First-principles data

Calculations on monoclinic Ga4AlAs3N2 (space group C2) (at 12 GPa) with DFT-r2SCAN yield a volume of 15.7 Å³ per atom.